Zn₄Be₃Si₃O₁₂S (space group P-43n, #218), at T = 300 K by r2SCAN → phonon thermal conductivity 19 W m⁻¹ K⁻¹, lattice thermal conductivity κl in the absence of isotopic disorder 20 W m⁻¹ K⁻¹, polycrystalline lattice thermal conductivity (100 nm grain size) 6.2 W m⁻¹ K⁻¹, phonon thermal diffusivity 8.3 mm²/s, isochoric volumetric heat capacity 2.31 MJ/(m³ K), heat-capacity-weighted anharmonic linewidth-to-frequency ratio in percent 1.1
Sc₂WMn₃ (space group C2/m, #12) by r2SCAN → Sc-3d N(EF) per eV per Sc atom 0.87, W-5d N(EF) per eV per W atom 0.67, Mn-3d N(EF) per eV per Mn atom 0.71
Ba₈RhPt₃ (space group R-3m, #166), neutral barium vacancy (V_{Ba}) (next to 2 Pt and 1 Rh), relative to the pure elements, supercell of 24 atoms by MACE-MPA-0 (machine-learned potential) → ΔEf 2.17 eV
alpha-NbO2 (space group I41/a), interstitial Ga by the study of a defect (r2SCAN, against HSE06's band edges) → E_form (mid-gap Fermi level, growth conditions favoring the defect) 2.67 eV, formation energy of the interstitial with the Fermi level at midgap, referenced to the pure element 2.63 eV
PtSe₂/In2Se3-tet van der Waals heterostructure by HSE06 with r2SCAN's spin-orbit shift → calculated energy gap of In₂Se₃-tet 1.504 eV, calculated energy gap of PtSe₂ 1.741 eV
V₅Pd (space group Cmmm, #65), pressure: 3 GPa by r2SCAN → minimum optical phonon frequency ω_min at the Γ point (imaginary modes negative) 146.9 cm-1
ZrF4 (space group I41/amd) by r2SCAN → zz component of the Zr electric-field-gradient tensor in its principal axis system 6.74 ×10²¹ V/m², Zr quadrupolar asymmetry parameter ηQ 0.00, unsigned quadrupole coupling constant (QCC) of Zr 28.7 MHz, highest NQR transition frequency for Zr 8.60 MHz, zz component of the F electric-field-gradient tensor in its principal axis system 6.37 ×10²¹ V/m², F quadrupolar asymmetry parameter ηQ 0.14
Mn₂FeCo (space group I-4m2, #119) by PBEsol (remark: doubtful) → net magnetization 0.14 μB per atom